Computed values

* Al3Ga2Sb2As3 (Cm), -0.5% biaxial strain in the (001) plane: HSE06 longest distance from Ga to its first shell of neighbours 2.628 Å, strain normal to the (001) plane 0.370 %